When rhombohedral Mn<sub>4</sub>CrSe<sub>8</sub> (R-3m, no. 166) is calculated with DFT (r2SCAN), the plasma frequency is 2.28 eV, the rms Fermi velocity is 3.79 ×10⁵ m/s, the resistivity times mean free path is 37.2 ×10⁻¹⁶ Ω m², the lowest plasma frequency is 2.21 eV, the highest plasma frequency is 2.32 eV and the resistivity times mean free path along best axis is 36.4 ×10⁻¹⁶ Ω m².

When tetragonal Y<sub>5</sub>Ga<sub>2</sub>Sn (I4/mcm, no. 140) is calculated with DFT (r2SCAN), the plasma frequency is 1.69 eV, the rms Fermi velocity is 2.22 ×10⁵ m/s, the resistivity times mean free path is 41.6 ×10⁻¹⁶ Ω m², the lowest plasma frequency is 1.67 eV, the highest plasma frequency is 1.72 eV and the resistivity times mean free path along best axis is 39.6 ×10⁻¹⁶ Ω m².

We ran DFT (r2SCAN) on ZrZnIn (Cmmm) and found that its plasma frequency is 3.61 eV, its rms Fermi velocity is 4.94 ×10⁵ m/s, its resistivity times mean free path is 19.4 ×10⁻¹⁶ Ω m², its lowest plasma frequency is 2.94 eV, its highest plasma frequency is 4.39 eV and its resistivity times mean free path along best axis is 13.5 ×10⁻¹⁶ Ω m².

When tetragonal YNiSiC (P4/nmm, no. 129) is calculated with DFT (r2SCAN), the plasma frequency is 3.57 eV, the rms Fermi velocity is 4.41 ×10⁵ m/s, the resistivity times mean free path is 18.3 ×10⁻¹⁶ Ω m², the lowest plasma frequency is 3.44 eV, the highest plasma frequency is 3.63 eV and the resistivity times mean free path along best axis is 17.8 ×10⁻¹⁶ Ω m².

When orthorhombic Mg<sub>3</sub>ZrRh<sub>2</sub> (Amm2, no. 38) is calculated with DFT (r2SCAN), the plasma frequency is 1.89 eV, the rms Fermi velocity is 2.63 ×10⁵ m/s, the resistivity times mean free path is 38.9 ×10⁻¹⁶ Ω m², the lowest plasma frequency is 1.72 eV, the highest plasma frequency is 2.15 eV and the resistivity times mean free path along best axis is 32.0 ×10⁻¹⁶ Ω m².

When orthorhombic Sr<sub>2</sub>Au<sub>2</sub>Al (Fdd2, no. 43) is calculated with DFT (r2SCAN), the plasma frequency is 3.30 eV, the rms Fermi velocity is 4.04 ×10⁵ m/s, the resistivity times mean free path is 20.1 ×10⁻¹⁶ Ω m², the lowest plasma frequency is 2.18 eV, the highest plasma frequency is 4.34 eV and the resistivity times mean free path along best axis is 11.9 ×10⁻¹⁶ Ω m².

We ran DFT (r2SCAN) on orthorhombic Mg<sub>6</sub>Rh<sub>5</sub>Zn (Immm, no. 71) and found that its plasma frequency is 4.73 eV, its rms Fermi velocity is 6.18 ×10⁵ m/s, its resistivity times mean free path is 14.7 ×10⁻¹⁶ Ω m², its lowest plasma frequency is 4.43 eV, its highest plasma frequency is 4.91 eV and its resistivity times mean free path along best axis is 14.2 ×10⁻¹⁶ Ω m².

We ran DFT (r2SCAN) on tetragonal Ni<sub>12</sub>AgSb<sub>3</sub> (P4/mmm, no. 123) and found that its plasma frequency is 2.26 eV, its rms Fermi velocity is 2.27 ×10⁵ m/s, its resistivity times mean free path is 25.4 ×10⁻¹⁶ Ω m², its lowest plasma frequency is 1.76 eV, its highest plasma frequency is 2.47 eV and its resistivity times mean free path along best axis is 20.4 ×10⁻¹⁶ Ω m².

We ran r²SCAN+rVV10 on orthorhombic Y<sub>3</sub>BiTe<sub>2</sub> (Immm, no. 71) and found that its plasma frequency is 4.67 eV, its rms Fermi velocity is 7.24 ×10⁵ m/s, its resistivity times mean free path is 17.0 ×10⁻¹⁶ Ω m², its lowest plasma frequency is 4.42 eV, its highest plasma frequency is 4.92 eV and its resistivity times mean free path along best axis is 15.9 ×10⁻¹⁶ Ω m².

When monoclinic Ca<sub>8</sub>AgGa<sub>2</sub> (C2/m, no. 12) is calculated with DFT (r2SCAN), the plasma frequency is 1.79 eV, the rms Fermi velocity is 2.53 ×10⁵ m/s, the resistivity times mean free path is 43.6 ×10⁻¹⁶ Ω m², the lowest plasma frequency is 1.44 eV, the highest plasma frequency is 1.99 eV and the resistivity times mean free path along best axis is 37.7 ×10⁻¹⁶ Ω m².

We ran DFT (r2SCAN) on hexagonal ScSe (P6<sub>3</sub>/mmc, no. 194) and found that its plasma frequency is 1.85 eV, its rms Fermi velocity is 3.22 ×10⁵ m/s, its resistivity times mean free path is 48.5 ×10⁻¹⁶ Ω m², its lowest plasma frequency is 1.65 eV, its highest plasma frequency is 2.21 eV and its resistivity times mean free path along best axis is 36.1 ×10⁻¹⁶ Ω m².

We ran DFT (r2SCAN) on orthorhombic ScPdSi (Pnma, no. 62) and found that its plasma frequency is 3.15 eV, its rms Fermi velocity is 3.56 ×10⁵ m/s, its resistivity times mean free path is 18.5 ×10⁻¹⁶ Ω m², its lowest plasma frequency is 2.35 eV, its highest plasma frequency is 4.26 eV and its resistivity times mean free path along best axis is 9.87 ×10⁻¹⁶ Ω m².

When tetragonal Fe<sub>4</sub>Pt<sub>5</sub>Au (P4/mmm, no. 123) is calculated with DFT (r2SCAN), the plasma frequency is 6.53 eV, the rms Fermi velocity is 6.09 ×10⁵ m/s, the resistivity times mean free path is 8.43 ×10⁻¹⁶ Ω m², the lowest plasma frequency is 5.50 eV, the highest plasma frequency is 6.99 eV and the resistivity times mean free path along best axis is 6.85 ×10⁻¹⁶ Ω m².

We ran DFT (r2SCAN) on hexagonal Y<sub>3</sub>Mg<sub>3</sub>IrCuGa (P-6, no. 174) and found that its plasma frequency is 3.37 eV, its rms Fermi velocity is 3.50 ×10⁵ m/s, its resistivity times mean free path is 17.7 ×10⁻¹⁶ Ω m², its lowest plasma frequency is 2.70 eV, its highest plasma frequency is 4.42 eV and its resistivity times mean free path along best axis is 10.1 ×10⁻¹⁶ Ω m².

We ran r²SCAN+rVV10 on Ta4MoS10 (Cm) and found that its plasma frequency is 1.40 eV, its rms Fermi velocity is 2.57 ×10⁵ m/s, its resistivity times mean free path is 70.7 ×10⁻¹⁶ Ω m², its lowest plasma frequency is 0.26 eV, its highest plasma frequency is 1.71 eV and its resistivity times mean free path along best axis is 46.8 ×10⁻¹⁶ Ω m².

We ran DFT (r2SCAN) on cubic Mn<sub>2</sub>NbGa (Fm-3m, no. 225) and found that its plasma frequency is 4.44 eV, its rms Fermi velocity is 4.39 ×10⁵ m/s, its resistivity times mean free path is 11.2 ×10⁻¹⁶ Ω m² and its spin polarisation of current is 1 %.

We ran DFT (r2SCAN) on Ag3ZnGa3 (P63/m) and found that its plasma frequency is 5.61 eV, its rms Fermi velocity is 8.25 ×10⁵ m/s, its resistivity times mean free path is 13.9 ×10⁻¹⁶ Ω m², its lowest plasma frequency is 4.92 eV, its highest plasma frequency is 6.78 eV and its resistivity times mean free path along best axis is 10.0 ×10⁻¹⁶ Ω m².

We ran DFT (r2SCAN) on hexagonal CaCo<sub>3</sub>Ge<sub>2</sub> (P6/mmm, no. 191) and found that its plasma frequency is 3.15 eV, its rms Fermi velocity is 3.65 ×10⁵ m/s, its resistivity times mean free path is 19.4 ×10⁻¹⁶ Ω m², its lowest plasma frequency is 2.58 eV, its highest plasma frequency is 4.05 eV and its resistivity times mean free path along best axis is 13.2 ×10⁻¹⁶ Ω m².

We ran DFT (r2SCAN) on tetragonal Zr<sub>5</sub>TaFe<sub>4</sub> (P4/mmm, no. 123) and found that its plasma frequency is 3.32 eV, its rms Fermi velocity is 3.24 ×10⁵ m/s, its resistivity times mean free path is 16.5 ×10⁻¹⁶ Ω m², its lowest plasma frequency is 1.57 eV, its highest plasma frequency is 3.91 eV and its resistivity times mean free path along best axis is 12.1 ×10⁻¹⁶ Ω m².

When TaPd4Au4 (I4/mmm) is calculated with DFT (r2SCAN), the plasma frequency is 3.98 eV, the rms Fermi velocity is 5.74 ×10⁵ m/s, the resistivity times mean free path is 20.3 ×10⁻¹⁶ Ω m², the lowest plasma frequency is 3.90 eV, the highest plasma frequency is 4.14 eV and the resistivity times mean free path along best axis is 19.7 ×10⁻¹⁶ Ω m².

When orthorhombic Fe<sub>6</sub>SiB<sub>2</sub> (Immm, no. 71) is calculated with DFT (r2SCAN), the plasma frequency is 3.39 eV, the rms Fermi velocity is 2.67 ×10⁵ m/s, the resistivity times mean free path is 14.2 ×10⁻¹⁶ Ω m², the lowest plasma frequency is 3.12 eV, the highest plasma frequency is 3.75 eV and the resistivity times mean free path along best axis is 12.1 ×10⁻¹⁶ Ω m².

We ran DFT (r2SCAN) on orthorhombic La<sub>3</sub>Pd<sub>2</sub>Au<sub>3</sub> (Cmcm, no. 63) and found that its plasma frequency is 2.78 eV, its rms Fermi velocity is 3.74 ×10⁵ m/s, its resistivity times mean free path is 25.3 ×10⁻¹⁶ Ω m², its lowest plasma frequency is 1.93 eV, its highest plasma frequency is 3.52 eV and its resistivity times mean free path along best axis is 16.8 ×10⁻¹⁶ Ω m².

We ran DFT (r2SCAN) on tetragonal WPt<sub>14</sub>Cu (P4/mmm, no. 123) and found that its plasma frequency is 4.51 eV, its rms Fermi velocity is 3.20 ×10⁵ m/s, its resistivity times mean free path is 8.98 ×10⁻¹⁶ Ω m², its lowest plasma frequency is 3.72 eV, its highest plasma frequency is 4.85 eV and its resistivity times mean free path along best axis is 8.17 ×10⁻¹⁶ Ω m².

When NbRhPtCu (I-4m2) is calculated with DFT (r2SCAN), the plasma frequency is 5.19 eV, the rms Fermi velocity is 6.03 ×10⁵ m/s, the resistivity times mean free path is 11.3 ×10⁻¹⁶ Ω m², the lowest plasma frequency is 4.65 eV, the highest plasma frequency is 6.12 eV and the resistivity times mean free path along best axis is 8.05 ×10⁻¹⁶ Ω m².